trigonal GeAs4Te7 in P-3m1, Sb_Te | a hydrogen-like model (on r²SCAN+rVV10's band mass) (remark: a hydrogen-like estimate) | trap depth of the deepest defect level, relative to the nearest band edge: 0.00 eV | Sb acceptor level above the valence band maximum: 0.00 eV